Calculated properties

[r2SCAN+rVV10] SrC (C2/m): elastic constant (C11) = 52.1 GPa, elastic constant (C12) = 10.2 GPa, elastic constant (C13) = 16.9 GPa, elastic constant (C22) = 59.3 GPa, elastic constant (C23) = 7.1 GPa, elastic constant (C33) = 51.3 GPa
[HSE] yttrium indium selenide (YInSe3) (P2_1/m, No. 11): computed band gap = 1.98 eV
[HSE] Ba2BiInSe5 (Cmc21), La on Ba's site, site 4a at 0 0.11 0: transition level above valence band (+1/0) = 1.78 eV, transition level below conduction band (+1/0) = 0.00 eV
[r2SCAN+rVV10] a-Si0.7Ca0.24Al0.06O0.413N0.878 (remark: a learned potential made the glass): density = 2.88 g/cm³
[r2SCAN shifted to the HSE06 gap] CaGeF6 (R-3, No. 148): refractive index at long wavelengths = 1.39, electronic permittivity = 1.94, refractive index at 589 nm = 1.40, birefringence at long wavelengths = 0.001, birefringence at 589 nm = 0.001, Abbe number = 110
[r²SCAN] Zn2Hg2Se3Te (P3m1, No. 156), lattice fixed to that of Cd2Hg2Se3Te: lowest optical phonon at the zone centre (negative if imaginary) = 23.01 cm⁻¹
[r2SCAN with HSE06 band edges] Ti2Pd3 on BP(110) (remark: this method failed its lab check): electron barrier = 1.25 eV, hole barrier = 0.70 eV
[r2SCAN+rVV10] La8Ge3PTe4 (R-3m): states at the Fermi level = 0.20 per eV per atom
[r2SCAN with HSE06 band edges] lithium cadmium tin sulfide (Li2CdSnS4) (Pmn2_1, No. 31), missing Sn atom (remark: further charges may be stable): unpaired electrons (charge +2) = 0.00, unpaired electrons (charge +1) = 1, unpaired electrons (charge 0) = 0.00, unpaired electrons (charge -2) = 0.00
[r2SCAN+rVV10] TiNF (Pmmn, No. 59), temperature: 300 K: median speed (heat carriers along the worst direction) = 2.6 km/s, median lifetime (heat carriers along the worst direction) = 23 ps
[r2SCAN+rVV10] thallium mercury bromide (Tl2HgBr4) (C2/m, No. 12): band centre from the valence band top (filled shells, Br 4p) = -1.66 eV
[PBEsol+SOC] Be2Si2P3Sb (C2): mean electron mass = 0.27 electron masses
[r²SCAN] strontium indium germanide (Sr5InGe2) (I4/mcm, No. 140): mean Bader basin volume (Sr) = 24.5 Å³, mean Bader basin volume (In) = 73.9 Å³, mean Bader basin volume (Ge) = 43.0 Å³
[r²SCAN] calcium yttrium bismuth oxide (Ca2YBiO6) (R3, No. 146), temperature: 600 K: frequency below which heat is carried (50%) = 57 cm-1, frequency below which heat is carried (90%) = 148 cm-1
[HSE03] Pd3In intermetallic (Pm-3m, No. 221), uniaxial strain ∥ [111]: -0.8%: computed band gap = 0.00 eV
[r²SCAN] Ta3Rh7 intermetallic (C2/m, No. 12): mean Bader basin volume (Ta) = 12.5 Å³, mean Bader basin volume (Rh) = 15.7 Å³
[HSE06 + spin-orbit coupling] AsS2 (P-1, No. 2), positive charge carriers (holes): Seebeck coefficient at 900 K (doping 1e+18 per cm³) = 752 μV/K, Seebeck coefficient at 900 K (doping 1e+19 per cm³) = 553 μV/K, Seebeck coefficient at 900 K (doping 1e+20 per cm³) = 356 μV/K, Seebeck coefficient at 900 K (doping 1e+21 per cm³) = 165 μV/K
[HSE] indium fluoride (InF3) (R-3c, No. 167): computed least direct gap = 6.48 eV [measured: band gap = 8.2 eV]
[r²SCAN] dysprosium nickel boride (DyNi2B2) (C2/c, No. 15): resistivity times mean free path along worst axis = 24.6 ×10⁻¹⁶ Ω m²
[r2SCAN+rVV10] TiVAt6 (P-31m, No. 162): energy above hull = 0.0 meV/atom, density = 7.39 g/cm³, formation energy with spin-orbit coupling = -0.488 eV/atom
[GGA-PBEsol] ScYN2 (Pmmn): lowest optical phonon at the zone centre (negative if imaginary) = 130.8 cm⁻¹
[r2SCANh] LiTiOF3 (Pc): electronic permittivity = 2.98, lowest optical vibration at Γ = 135 cm⁻¹, highest vibration at Γ, with the longitudinal shift = 965 cm⁻¹
[r²SCAN] TiFe4Co2Al2Si3 (P-3m1, No. 164), (10-14) surface, non-spin-polarized: work function = 4.79 eV
[r²SCAN] barium yttrium oxide (Ba3Y4O9) (R32, No. 155), (10-11) surface, O termination above O and Ba, from the bulk band edges: surface electron affinity = 0.87 eV
[r2SCAN with HSE06 band edges] calcium bismuth gallium oxide (Ca2BiGaO6) (P2_1/c, No. 14), Si incorporated on the Ga sublattice (remark: further charges may be stable): transition level below conduction band (+1/0) = 0.02 eV
[GW (G₀W₀@r2SCAN)] sodium aluminum hydride (NaAlH4) (I4_1/a, No. 88): computed band gap = 7.49 eV
[GGA-PBEsol] Ti8Al4CN3 (P-3m1, No. 164): density of states within about 0.4 eV of the Fermi level = 0.432 states/eV per atom
[r2SCAN+U and HSE06] magnesium nickel aluminum oxide (MgNiAl4O8) (R3m, No. 160): largest shear thickness coupling k2 = 1.0 %, largest clamped film e31f = 0.35 C/m², largest harvesting figure = 1.7 GPa
[r²SCAN] lithium strontium gallium phosphide (LiSrGaP2) (C2/m, No. 12): field gradient Vzz (Li) = -0.055 ×10²¹ V/m², field gradient's asymmetry (Li) = 0.74, quadrupole coupling size (Li) = 0.053 MHz, highest NQR line (Li) = 0.029 MHz, field gradient Vzz (Sr) = 5.62 ×10²¹ V/m², field gradient's asymmetry (Sr) = 0.57
[PET-OMat-S (machine-learned potential)] hafnium manganese nitride (Hf2Mn2N) (Cmmm, No. 65): energy of formation = -0.68 eV per atom
[r²SCAN] La4PtAg3 intermetallic (Pmm2, No. 25): plasma frequency = 3.25 eV, rms Fermi velocity = 3.52 ×10⁵ m/s, resistivity times mean free path = 17.5 ×10⁻¹⁶ Ω m², lowest plasma frequency = 2.85 eV, highest plasma frequency = 3.57 eV, resistivity times mean free path along best axis = 14.9 ×10⁻¹⁶ Ω m²
[r²SCAN] Al6PAs3Sb2 (Pm), Sn substituting for Al (site 2 of 6), 4.17% Sn: lattice constant a = 7.128 Å, lattice constant b = 4.128 Å, lattice constant c = 10.08 Å, mean distance from the doped site to its 4 nearest neighbours = 2.646 Å, change in volume per atom = 0.857 %